{"formula": "hexagonal Rb-Au compound RbAu5 (11-21) surface", "sg": "P6/mmm, #191", "case": "terminated by Au over RbAu4", "xc": "r2SCAN", "workfunction [eV]": 3.95}
{"formula": "orthorhombic yttrium rhodium antimonide (Y3Rh2Sb3)", "sg": "Cmcm, #63", "case": "(021) face", "xc": "r2SCAN", "workfunction [eV]": 3.44}
{"formula": "Ni4Ge3Si", "sg": "P21/m", "case": "(012) surface, no spin", "xc": "r2SCAN", "workfunction [eV]": 4.74}
{"formula": "orthorhombic niobium gallium carbide (Nb3GaC)", "sg": "Cmcm, #63", "case": "(001) face, terminated by Nb over C", "xc": "r2SCAN", "workfunction [eV]": 3.85}
{"formula": "orthorhombic Ta-Nb compound TaNb11 (001) surface", "sg": "Immm, #71", "case": "9.8-Å-thick slab", "xc": "PBEsol", "workfunction [eV]": 3.66}
{"formula": "orthorhombic lanthanum rhodium nitride (La2RhN3)", "sg": "Immm, #71", "case": "(101) face, terminated by La over N", "xc": "r2SCAN", "workfunction [eV]": 2.10}
{"formula": "Ir9HgSn8Bi2", "sg": "R-3m", "case": "(0001) surface", "xc": "r2SCAN", "workfunction [eV]": 4.17}
{"formula": "tetragonal Nb-Au compound Nb3Au2 (103) surface", "sg": "I4/mmm, #139", "case": "terminated by Nb over Nb and Au", "xc": "r2SCAN", "workfunction [eV]": 3.66}
{"formula": "orthorhombic Ba-Sr-Ag compound BaSrAg3 (010) surface", "sg": "Cmcm, #63", "case": "terminated by Sr over Ag", "xc": "r2SCAN", "workfunction [eV]": 2.63}
{"formula": "CuIn3As2Se2", "sg": "P-4m2", "case": "(101) surface, ending in In over As and Cu", "xc": "r2SCAN+rVV10", "workfunction [eV]": 4.07}
{"formula": "rhombohedral potassium scandium telluride (KSc3Te4)", "sg": "R-3m, #166", "case": "(10-14) face", "xc": "r2SCAN", "workfunction [eV]": 3.38}
{"formula": "tetragonal lanthanum nickel copper silicide (LaNiCuSi2)", "sg": "P4/nmm, #129", "case": "(100) face, terminated by LaNiCuSi2 over LaNiCuSi2", "xc": "r2SCAN", "workfunction [eV]": 3.84}